{"compound": "NSSc2", "space_group": "P4/mmm", "method": "rSCAN", "remark": "doubtful: it includes the strain energy of another functional's geometry", "mixing enthalpy with respect to Fm-3m ScS and Fm-3m ScN [meV/atom]": 321.0}